DFT results

ZrAg2In intermetallic (P2/m) was studied in vdW-DF, where its cell volume per atom equals 22 Å³ per atom.